Q: What does r²SCAN+U give for Cs₃WF₈ (I-42m, #121)?
A: The magnetisation is 0.050 T.

Q: What does r²SCAN+U+rVV10 give for NaTlNiCl₆ (P-31c, #163)?
A: The calculated least direct gap is 2.72 eV and the calculated band gap with spin-orbit coupling is 2.71 eV.

Task: estimate the DFT-r2SCAN result for Mg2SbO2(AsO4) (Cmcm).
Answer: electronic permittivity 3.31, ionic permittivity 10.4, refractive index 1.82, birefringence 0.128, reflectance below the gap 0.085 and electronic polarisability 13.5 Å³ per formula unit

Q: What does GAM give for ordered AlAs₀.₅Sb₀.₅ (P-4m2, #115) (ε_[110] = -1.5%, uniaxial)?
A: The volume is 27 Å³ per atom.

Task: estimate the DFT-r2SCAN result for Sc4Pd2ZnGa (R-3m).
Answer: electrons per atom (filled shells, Sc 3d) 1.8, band centre from the Fermi level (filled shells, Sc 3d) -2.04 eV, electrons per atom (filled shells, Pd 4d) 9.3, band centre from the Fermi level (filled shells, Pd 4d) -3.60 eV, electrons per atom (filled shells, Zn 3d) 9.9 and band centre from the Fermi level (filled shells, Zn 3d) -7.40 eV

Q: What does DFT-r2SCAN give for Li3Ba2TaN4 (C2/c)?
A: The strongest infrared line is 657 cm-1, the strongest infrared line's intensity is 1912 km/mol, the total infrared intensity is 8643 km/mol and the highest polar longitudinal frequency is 839 cm-1.

Q: What does r²SCAN with HSE06 band edges give for Oᵢ in macedonite (lead(II) titanate) (remark: further charges may be stable)?
A: The transition level above valence band (0/-2) is 1.20 eV and the transition level below conduction band (0/-2) is 1.86 eV.

Task: estimate the DFT-r2SCAN result for Ta₂Fe₃Ga (R-3m, #166).
Answer: gain of a spin spiral over the lowest collinear order 0.0 meV per magnetic atom, twist of the spin spiral 0 ° per nm, angle from collinear of the spiral's nearest spins that turn 0.00 ° and share of a twist's cost that competing couplings take away 25 %

Task: estimate the DFT-r2SCAN result for Tl₂W₂O₇ (P2₁/c, #14).
Answer: volume 15 Å³ per atom

Q: What does DFT-r2SCAN give for Ca₃GeSe₂S₂ (Cc, #9)?
A: The volume is 25 Å³ per atom.

Q: What does DFT-r2SCAN give for delta-tungsten monocarbide (ε_[1-100] = -1.2%, uniaxial)?
A: The density of states within about 0.2 eV of the Fermi level is 0.127 states/eV per atom, the energy relative to the unstrained cell is 2.867 meV/atom and the uniaxial stress, positive in tension is -7.536 GPa.

Q: What does r²SCAN+U give for NiP₂TeO₉ (Pnma, #62)?
A: The electron density of states mass is 1.1 m_e, the effective density of conduction states at 300 K is 2.8e+19 per cm³, the distance to the next conduction band of its spin is 0.10 eV, the hole mass is 17 m_e, the hole density of states mass is 14 m_e and the effective density of valence states at 300 K is 1.3e+21 per cm³.

Task: estimate the DFT-HSE06 result for CsY₂TlTe₄ (P-6m2, #187).
Answer: calculated smallest direct gap 2.571 eV

Task: estimate the DFT-r2SCAN result for the Rh 3d core level of B19 MoRh (Pmma, #51) (reference: rhodium, in space group 225).
Answer: binding energy from the Fermi level 307.28 eV, binding energy shift 0.08 eV, initial state part of the shift -0.15 eV and screening part of the shift 0.23 eV

Task: estimate the DFT-r2SCAN result for the Rb₂AlH₂F₃ (110) surface (Cmmm, #65).
Answer: surface ionization energy 3.6 eV

Task: estimate the DFT-r2SCAN result for Ti₂AlSi₃ (Amm2, #38).
Answer: nearest neighbours (Si–Si) 2.44 Å, nearest neighbours (Al–Si) 2.55 Å and nearest neighbours (Ti–Si) 2.59 Å